Simulation summary

monoclinic gallium sesquioxide, holes; HSE06+SOC; Seebeck coefficient at 900 K (doping 1e+18 per cm³): 846 μV/K; Seebeck coefficient at 900 K (doping 1e+19 per cm³): 648 μV/K; Seebeck coefficient at 900 K (doping 1e+20 per cm³): 449 μV/K; Seebeck coefficient at 900 K (doping 1e+21 per cm³): 251 μV/K
Al16As15PS48 (Cm, No. 8); optB86b-vdW; calculated band gap: 1.03 eV